First-principles data

La2ZnPtO6 (P21/c) by r2SCAN meta-GGA => calculated density 8.34 g cm⁻³, decomposition energy (negative if stable) -35 meV/atom, cohesive energy 5.66 eV per atom
maslovite (BiPtTe) by r²SCAN+rVV10 => calculated density 11.76 g cm⁻³, decomposition energy (negative if stable) -14 meV/atom, cohesive energy 4.05 eV per atom, DOS at the Fermi level 0.47 per eV per atom; vs lab value: BiPtTe (maslovite, Pa-3): density 11.81 g/cm³
MnNi4Ga3 (R-3m) by r2SCAN meta-GGA => calculated density 8.64 g cm⁻³, decomposition energy (negative if stable) 26 meV/atom, cohesive energy 4.17 eV per atom, DOS at the Fermi level 0.44 per eV per atom
TeO2Cl2 (Fdd2) by r²SCAN+D3(BJ) => calculated density 3.181 g cm⁻³, average nearest-neighbor distance ⟨dNN⟩ 1.988 Å, a 10.62 Å, length of lattice vector b 13.93 Å, c-axis lattice parameter 6.505 Å, average distance from the Te site to its 2 nearest neighbors 1.783 Å
cubic ZrW2O8 (P213) by r2SCAN meta-GGA => calculated density 4.99 g cm⁻³, decomposition energy (negative if stable) 47 meV/atom, cohesive energy 6.69 eV per atom; vs lab value: density 5.08 g/cm³
ordered Mg0.5Cd0.5SiSb0.5P1.5 (P1) by r2SCAN meta-GGA => calculated density 3.674 g cm⁻³, average nearest-neighbor distance ⟨dNN⟩ 2.368 Å, a 5.810 Å, length of lattice vector b 5.936 Å, c-axis lattice parameter 6.687 Å, average distance between P and its 4 nearest neighbours 2.424 Å
glassy Ge0.15Te0.46Se0.39 by r²SCAN+rVV10 (remark: a learned potential made the glass) => mass density (ρ) 4.973 g cm⁻³, Young's modulus (Y) 17.120 GPa, average coordination number 2.373, mean bond length ⟨d⟩ 2.564 Å, energy of formation -0.019 eV per atom
ordered Mg0.25Hg0.75S (P-43m) by r²SCAN+rVV10 => calculated density 6.32 g cm⁻³, decomposition energy (negative if stable) 54 meV/atom, cohesive energy 2.60 eV per atom